Computed values

AgCeSi2 [Cmcm]
functional: r²SCAN
mean Bader effective charge Q_B of Ce: 1.45 e
mean Bader effective charge Q_B of Ag: -0.32 e
mean Bader effective charge Q_B of Si: -0.56 e

Co8RhPt [P4/m], 1 + 1 superlattice
functional: PBEsol
magnetization M: 1.44 μB per atom

MnTiGe2 [Pbam]
functional: r²SCAN
ρ: 6.95 g/cc
formation energy with respect to competing phases: 36 meV/atom
crystal binding energy relative to isolated atoms: 4.32 eV atom⁻¹
DOS at E_F: 0.44 per eV per atom

Zr0.7Si0.3O1.22N0.52 on germanium
functional: r²SCAN with hybrid band edges
remark: a learned potential made the glass; this method failed its lab check
electron tunneling barrier: 2.101 eV
hole tunneling barrier: 1.594 eV

Sn4Ni3Co [P-3m1]
functional: r²SCAN
ρ: 8.69 g/cc
formation energy with respect to competing phases: 45 meV/atom
crystal binding energy relative to isolated atoms: 4.04 eV atom⁻¹
DOS at E_F: 0.52 per eV per atom

Ag2TlNaTe2 [P-3m1]
functional: r²SCAN+rVV10
minimum silver–tellurium bond distance d_min: 2.75 Å
minimum sodium–tellurium bond distance d_min: 3.35 Å
minimum thallium–silver bond distance d_min: 3.55 Å

Bi(HSeO3)(SeO3) [Cc]
functional: r²SCAN+rVV10 shifted to the HSE06 gap
refractive index at 589 nm at 9° to the c axis: 1.97
refractive index along the b axis at 589 nm: 1.97
refractive index at 589 nm nearly parallel to a*: 2.10

Sn3AuSr2 [Cm]
functional: r²SCAN
wavelength at the reflectance minimum: 600 nm
reflectance at the dip: 51 %

C6H8CdClO3P [C2/c]
functional: r²SCAN+rVV10
bulk modulus −V(∂P/∂V): 24.7 GPa

LuGeS [P4/nmm]
functional: MACE-MPA-0 (machine-learned potential)
remark: without LO-TO splitting
highest Γ-point phonon frequency: 246 cm^-1

alpha-BeSO4
functional: r²SCAN+rVV10
ΔE_f: -2.02 eV atom⁻¹
measured: formation enthalpy = -1205.2 kJ/mol (alpha)

hexagonal molybdenum disulfide (0001)/tetragonal AlGaAs2(112) [zincblende (110)] heterostructure
functional: r²SCAN+rVV10 with HSE06 band edges
hole barrier from MoS2 into AlGaAs2: -0.230 eV
electron barrier from AlGaAs2 into MoS2: -0.534 eV